Q: What does the RPA on the bulk modulus (on r2SCAN's orbitals) give for ordered MgSe0.8S0.2 in Immm?
A: The B_RPA is 72.9 GPa.